## yttrium titanium nitride YTiN2 (No. 166)
PET-OMat-S (machine-learned potential) results
shear modulus (Hill average): 134.3 GPa
Young's modulus (Hill average): 328.3 GPa
elastic constant C11: 350.6 GPa
elastic constant C12: 106.0 GPa
elastic constant C13: 115.8 GPa
elastic constant C33: 398.7 GPa

## SiAsSe (Pnna)
r2SCAN+rVV10 results
percent change of axes for 1 percent of volume (a): 0.08
percent change of axes for 1 percent of volume (b): 0.15
percent change of axes for 1 percent of volume (c): 0.77

## cesium thulium sulfide CsTmS2 (No. 166), V_Tm
r2SCAN+rVV10 with HSE06 band edges results
remark: further charges may be stable
emission width at 300 K (electron capture at charge -2): 0.39 eV

## skutterudite cobalt triarsenide (No. 204)
r2SCAN results
shear modulus: 97.1 GPa
Young's modulus: 231 GPa
Poisson ratio: 0.19
density: 6.83 g/cm³
hydrostatic bulk modulus: 124 GPa
universal anisotropy index: 0.05
lab value: density 6.5 g/cm³ (cubic), bulk modulus 101 GPa (skutterudite)

## indium gallium nitride InGa3N4 (No. 156), self-localized electron
r2SCAN results
remark: no self-trapped carrier was found
trapping energy: 0.00 eV

## magnesium zirconium nitride MgZrN2 (No. 166), Al_Mg
r2SCAN with HSE06 band edges results
remark: further charges may be stable
transition level below conduction band (+1/0): 0.00 eV

## potassium niobate (No. 221), under 12 GPa
PBEsol results
remark: doubtful
hole mass (harmonic mean over directions): 1.379 m_e

## W5Se2 (I4/mmm)
rev-vdW-DF2 results
density of states within about 0.2 eV of the Fermi level: 0.525 states/eV per atom